{"formula": "Sr2CaMgSe4", "sg": "#10", "case": "300 K", "xc": "r2SCAN+rVV10", "50% quantile of the κ_L-weighted phonon frequency distribution for a 100 nm grain size [1/cm]": 71, "90% quantile of the κ_L-weighted phonon frequency distribution for a 100 nm grain size [1/cm]": 147}
{"formula": "Rb4TeS", "sg": "#123", "xc": "HSE06 hybrid DFT", "calculated minimum direct band gap [eV]": 2.70, "calculated E_g^SOC [eV]": 2.52, "calculated minimum direct band gap with spin-orbit coupling [eV]": 2.52}
{"formula": "La3Zn2Al3", "sg": "#63", "xc": "r2SCAN meta-GGA", "remark": "metallic, and in good metals electrons carry most of the heat", "Pugh's ductility index (B/G)": 1.46, "longitudinal sound velocity [km/s]": 4.40, "sound velocity v_T (shear mode) [km/s]": 2.63, "mean sound velocity v_m [km/s]": 2.91, "Debye temperature θ_D [K]": 298, "minimum phonon thermal conductivity [W/m·K]": 0.63}
{"formula": "InGaPAs", "sg": "#115", "case": "neutral phosphorus-on-arsenic antisite defect, relative to the pure elements, supercell of 32 atoms", "xc": "vdW-DF-cx", "remark": "doubtful: it includes the strain energy of another functional's geometry", "formation enthalpy [eV]": -0.09}
{"formula": "CaCdSi2N4", "sg": "#82", "case": "in the CaZnSi2N4 lattice", "xc": "B3PW91", "calculated direct band gap [eV]": 4.926}
{"formula": "LiGe2P3", "sg": "#9", "xc": "optPBE-vdW", "conduction-band effective mass [mₑ]": 0.24}
{"formula": "sodium iodide", "sg": "#225", "xc": "r2SCAN+rVV10, Reuss's bound at 300 K", "bulk elastic modulus [GPa]": 16, "measured": "bulk modulus 14.5 GPa"}
{"formula": "Y3Ni3Ir", "sg": "#63", "xc": "r2SCAN meta-GGA", "Im ε_inter at ħω = 3 eV": 14, "Im ε_inter at ħω = 5 eV": 6.8}